First-principles data

Ca2ZrSnN4 (P2/m), at 4 GPa by HSE -> theoretical electronic band gap 2.19 eV
KMnScS3 (Cmcm) by HSE -> theoretical electronic band gap 2.79 eV
CdI2-type ZrSe$_2$ by HSE -> theoretical electronic band gap 0.76 eV [experiment: band gap = 1.1 eV (1T)]
cubic SrIn$_5$O$_8$ (F$\bar{4}$3m, cubic) by HSE -> theoretical electronic band gap 0.00 eV
orthorhombic Bi$_2$GeO$_5$ (Cmc2$_1$, orthorhombic), +1% biaxial strain in the (100) plane by GGA-PBEsol -> theoretical electronic band gap 2.20 eV [experiment: Bi2GeO5 (orthorhombic, Cmc21): optical gap = 3.35 eV (powder, nanostructure, from absorption edge near 370 nm, nanosheet microflowers, UV-vis diffuse reflectance)]
orthorhombic PbSmCuSe$_3$ (Cmcm, orthorhombic) by HSE (remark: 4f levels left out) -> theoretical electronic band gap 2.02 eV
ZrAuPdAl (F-43m) by MS1 -> theoretical electronic band gap 0.00 eV
rhombohedral PtB (R$\bar{3}$m, rhombohedral) by r²SCAN+D4 -> theoretical electronic band gap 0.00 eV
tetragonal YCo$_2$P$_2$ (I4/mmm, tetragonal) by PBEsol+DMFT -> theoretical electronic band gap 0.00 eV
triclinic TlIrH$_2$Cl$_8$ (P$\bar{1}$, triclinic) by HSE -> theoretical electronic band gap 2.05 eV
orthorhombic In$_2$Ga$_3$BP$_6$ (Pmm2, orthorhombic), on the lattice of In2Ga3BAs6 by HISS -> theoretical electronic band gap 1.47 eV
NaSmTe2 (R-3m) by HSE (remark: doubtful) -> theoretical electronic band gap 0.34 eV